{"compound": "tetragonal cobalt(II) fluoride", "space_group": "P4_2/mnm, tetragonal", "method": "r2SCAN+U", "wavenumber shift per unit pressure of the highest-lying mode [cm-1/GPa]": 7.4, "γi of the highest-frequency mode": 1.63, "γ_min for phonon modes with ω ≥ 50 cm-1": -15.8, "modulus of volume elasticity [GPa]": 114, "experiment": "bulk modulus 110.41 GPa (rutile, 298 K, adiabatic, Hill average from single-crystal elastic constants, ultrasonic pulse)"}
{"compound": "orthorhombic rubidium iron telluride (Rb2FeTe2)", "space_group": "Ibam, orthorhombic", "method": "r2SCAN+rVV10", "Te 5p orbital occupancy per atom": 5.1, "centroid of the occupied Te 5p PDOS (E_VBM = 0) [eV]": -2.01}
{"compound": "orthorhombic calcium nickel rhodium boride (Ca2Ni2Rh3B4)", "space_group": "Fmmm, orthorhombic", "method": "r2SCAN meta-GGA", "reflectance at 450 nm [%]": 42, "reflectance at 550 nm [%]": 50, "reflectance at 633 nm [%]": 53, "reflectance at 650 nm [%]": 54}
{"compound": "RhGe", "space_group": "Pnma", "method": "r2SCAN meta-GGA", "ρ_calc [g/cc]": 9.65, "ΔE vs. competing phases [meV atom⁻¹]": -58, "energy of cohesion [eV/atom]": 5.22, "DOS(EF) [per eV per atom]": 0.46, "experiment": "density 9.7 g/cm³ (experimental, not X-ray)"}
{"compound": "orthorhombic dysprosium iron germanide (DyFe6Ge6)", "space_group": "Cmcm, orthorhombic", "method": "r2SCAN meta-GGA", "DOS at the Fermi level [per eV per atom]": 0.35}
{"compound": "trigonal nickel tantalum oxide (Ni4Ta2O9)", "space_group": "P-3c1, trigonal", "method": "r2SCAN+U", "stiffness coefficient c11 [GPa]": 302, "stiffness coefficient c12 [GPa]": 145, "stiffness coefficient c13 [GPa]": 132, "stiffness coefficient c33 [GPa]": 305, "stiffness coefficient c44 [GPa]": 70.9, "stiffness coefficient c14 [GPa]": 5.1}
{"compound": "rhombohedral NaPS2", "space_group": "R3m, rhombohedral", "method": "r2SCAN meta-GGA", "effective mass of electrons [m0]": 0.24}
{"compound": "CsPbPSe4", "space_group": "Pnma", "system": "(100) surface, ending in Cs over Se", "method": "r2SCAN+rVV10", "mean in-plane tensile surface stress [N/m]": 0.1}